Computed values

Calculations on V_P in monoclinic germanium phosphide (site 4i at 0.34 0 0.95) with r2SCAN+rVV10 with HSE06 band edges (remark: further charges may be stable) yield a zero phonon line (electron capture at charge 0) of 0.83 eV, a relaxation energy (electron capture at charge 0) of 0.18 eV, a mean phonon energy (electron capture at charge 0) of 26 meV, a lower bound on the Huang Rhys factor (electron capture at charge 0) of 6.9, a classical barrier to nonradiative capture (electron capture at charge 0) of 0.58 eV and an emission peak if radiative (electron capture at charge 0) of 0.65 eV.

With r2SCAN+SOC, we obtain for cubic TcTa (space group Pm-3m, cubic) (remark: The undoped crystal's own electrons and holes change the coefficient by 10 μV/K or more up to 10²¹ per cm³ at 300 K, up to 10²¹ at 600 K and up to 10²¹ at 900 K, and the second set's often at heavier doping and lower temperature too. Those values hang on the overlap, and on giving electrons and holes the same relaxation time. HSE06 gives these bands no gap) a undoped Seebeck coefficient (300 K) of 3 μV/K, a undoped Seebeck coefficient (600 K) of 6 μV/K and a undoped Seebeck coefficient (900 K) of 9 μV/K.

Calculations on the tetragonal AlAgMg2S4(100) surface (space group I-42m, tetragonal) (14.2 Å film) with r2SCAN+rVV10 yield a calculated smallest direct gap of 2.104 eV.

With r2SCAN+rVV10 shifted to the HSE06 gap, we obtain for monoclinic C6H4B2Cl6N2Se (space group C2/c, monoclinic) a calculated onset above band gap of 0.02 eV, an onset of direct absorption at 10 per μm of 2.73 eV, a direct absorption at 589 nm of 0.00 per μm and an efficiency of an ideal solar cell 0.5 μm thick by direct absorption of 10.1 %.